Compound & Space group & System & Functional & Remark & Result \\
\hline
GeSbTe3 & R-3 & p-type conduction & r2SCAN + SOC & The undoped crystal's own electrons and holes change the coefficient by 10 μV/K or more up to 10¹⁸ per cm³ at 300 K, up to 10¹⁹ at 600 K and up to 10²⁰ at 900 K, and the second set's often at heavier doping and lower temperature too. Those values, of which some even have their sign reversed, hang on the gap, and on giving electrons and holes the same relaxation time. r2SCAN usually makes a gap too narrow. HSE06 gives these bands a gap of 0.34 eV & Seebeck coefficient (1e+18 cm⁻³ doping, 300 K) 489 μV K⁻¹; Seebeck coefficient (1e+19 cm⁻³ doping, 300 K) 312 μV K⁻¹; Seebeck coefficient (1e+20 cm⁻³ doping, 300 K) 137 μV K⁻¹; Seebeck coefficient (1e+21 cm⁻³ doping, 300 K) 29 μV K⁻¹ \\
AlZnMg & Pnma & - & DFT (r2SCAN) & - & σ_abs/V for a small spherical nanoparticle in water at λ = 400–700 nm 6.5 μm²/μm³; σ_abs/V for a small spherical nanoparticle in water at λ = 700–1350 nm 2.8 μm²/μm³ \\
GaSc2F9 & P-3m1 & - & DFT (r2SCAN) & - & E_hull 5 meV/atom; E_coh per atom 5.37 eV per atom; ρ_calc 2.99 g/cm3 \\
α-copper diarsenate & - & - & r2SCAN+D3(BJ)-ATM & not the ground state & calculated widest DOS gap near the Fermi level EF 0.800 eV; calculated ε(lowest unoccupied) − ε(highest occupied) 0.800 eV \\
hexagonal CdSe(10-10)/Mg3Sb2(10-11) interface & - & - & r2SCAN+rVV10 with HSE06 band edges & - & valence band offset Ev(CdSe) − Ev(Mg3Sb2) -1.26 eV; conduction band offset Ec(CdSe) − Ec(Mg3Sb2) -0.32 eV \\
ZnHfN2 & P3m1 & - & DFT (r2SCAN) & - & formation energy from the elements -1.17 eV per atom \\
magnesium indium selenide (MgIn2Se4) & I-42m & - & PET-MAD-S 1.6 (machine-learned potential) & - & lowest zone-center optical phonon frequency (negative if imaginary) 66.42 cm-1 \\
PtRhYSi2 & P4/nmm & - & DFT (r2SCAN) & - & principal EFG component Vzz at the Y site 2.88 ×10²¹ V/m²; Y-site field-gradient asymmetry parameter 0.00; Rh-site field-gradient asymmetry parameter 0.00 \\
Ta3Fe8Pt & R3m & - & DFT (r2SCAN) & - & Pt-site μ_spin magnitude (incl. SOC) 0.22 μ_B; net μ_spin (SOC) 16.54 μB per formula unit \\
SnZr4GeC2 & P-6m2 & - & DFT (r2SCAN) & - & Zr 4d PDOS at EF (states/eV/Zr atom) 0.46; Sn 5s PDOS at EF (states/eV/Sn atom) 0.011; Sn 5p PDOS at EF (states/eV/Sn atom) 0.13; Ge 4s PDOS at EF (states/eV/Ge atom) 0.013; Ge 4p PDOS at EF (states/eV/Ge atom) 0.30; C 2p PDOS at EF (states/eV/C atom) 0.040 \\
zinc metasilicate (ZnSiO3) & Ibam & - & DFT (r2SCAN) & - & conduction-band effective mass 0.45 m_0 \\
Zn5AgLa2 & Cmcm & - & DFT (r2SCAN) & - & La 5d PDOS at EF (states/eV/La atom) 1.40; La 4f PDOS at EF (states/eV/La atom) 0.15; Ag 4d PDOS at EF (states/eV/Ag atom) 0.060; Zn 3d PDOS at EF (states/eV/Zn atom) 0.010 \\
ZnLaMg2P3 & P6_3/mmc & - & r2SCAN+SOC & - & hole effective mass (harmonic mean over directions) 0.310 m_0 \\
molybdic anhydride (MoO3) & P6_3/m & at 300 K & DFT (r2SCAN) & - & frequency at 50% cumulative lattice thermal conductivity for 100 nm grains 82 cm-1; frequency at 90% cumulative lattice thermal conductivity for 100 nm grains 555 cm-1 \\
Zn5Sc3 & I4/mmm & - & DFT (r2SCAN) & - & scandium 3d occupation number per atom 2.3; Sc 3d-band center vs. EF (occupied states) -1.69 eV; zinc 3d occupation number per atom 9.9; Zn 3d-band center vs. EF (occupied states) -7.45 eV \\
Mn2Pr3Sb3O14 & R-3m & - & r2SCAN+U & - & principal EFG component Vzz at the Sb site -15.5 ×10²¹ V/m²; Sb-site field-gradient asymmetry parameter 0.03; Sb NQCC (absolute value) 204 MHz; frequency of the uppermost Sb NQR line 61.2 MHz \\
P-6m2 MoC(10-10) on Fmmm Cs2P3(100) & - & - & r2SCAN+rVV10 & this method failed a lab check: work of separation & interfacial work of separation 1.20 J m-2 \\
Sr9Te2Se & C2/m & on the lattice of Ba9Te2Se & DFT (r2SCAN) & - & lowest zone-center optical phonon frequency (negative if imaginary) 23.75 cm-1 \\
AlRu2Nb & Fm-3m & Li at the Nb position, 12.5% Li & DFT (PBEsol) & - & density of states within about 0.4 eV of the Fermi energy 0.446 states/eV per atom \\
Ga4V2Y & I4/mmm & - & DFT (r2SCAN) & - & maximum integrated spin magnetization within an atomic sphere 1.75 μ_B \\
Rb4AuO & Cmcm & - & hybrid DFT (HSE06) & - & calculated E_gap 0.00 eV \\
divanadium phosphide (V2P) & Amm2 & - & DFT (r2SCAN) & - & magnetic moment per atom 0.00 μB per atom \\
CaB2O4(001) covered by VB(001) & - & - & r2SCAN+rVV10 & this method failed a lab check: work of separation & interfacial work of separation 1.28 J m-2 \\
CH3LiO3 & Pna21 & - & r2SCAN+rVV10 and r2SCAN & signs depend on the cell's orientation & e15 -0.05 C/m²; e24 0.08 C/m²; e31 0.03 C/m²; e32 0.03 C/m²; e33 -0.22 C/m² \\
Cs2SO4 & Pnma & interstitial O & r2SCAN with HSE06 band edges & - & E(+/0) - E_VBM 1.15 eV; E_CBM - E(+/0) 5.87 eV; E(0/-) - E_VBM 3.23 eV; E_CBM - E(0/-) 3.78 eV; E(-/2-) - E_VBM 6.26 eV; E_CBM - E(-/2-) 0.76 eV \\
tetragonal lanthanum orthovanadate & I4_1/amd & F at the O position & r2SCAN with HSE06 band edges & - & number of singly occupied orbitals in the +1 charge state 0.00; number of singly occupied orbitals in the 0 charge state 1 \\
magnesium monosulfide (MgS) & R3m & on the lattice of MgSe & DFT (PBEsol) & doubtful: two programs disagree under PBEsol & lowest zone-center optical phonon frequency (negative if imaginary) 84.10 cm-1 \\
Pd2LaRbH6 & C2/c & - & hybrid DFT (HSE06) & - & calculated direct band gap 1.51 eV; calculated Eg (with SOC) 1.48 eV \\
GdFe2AsN & Cmcm & - & DFT (r2SCAN) & - & arsenic 4s occupation number per atom 1.5; As 4s-band center vs. EF (occupied states) -12.84 eV; arsenic 4p occupation number per atom 3.9; As 4p-band center vs. EF (occupied states) -4.96 eV; nitrogen 2p occupation number per atom 4.2; N 2p-band center vs. EF (occupied states) -4.71 eV \\
valentinite (antimony sesquioxide) & - & (110) facet, top layer Sb, then O & DFT (r2SCAN) & - & surface relaxation Δz of the outer Sb atoms (relative to the slab center, outward positive) -0.07 Å \\
SrMg2N2 & P-3m1 & O on N's site, in the growth that favours it most & r2SCAN with HSE06 band edges & - & defect formation energy at the valence band maximum (q = 0) 1.85 eV \\
2H-PbI2 & P-3m1 & at 300 K & r2SCAN+rVV10 & - & wavenumber below which vibrational modes carry 50% of the heat current 22 cm-1; wavenumber below which vibrational modes carry 90% of the heat current 80 cm-1 \\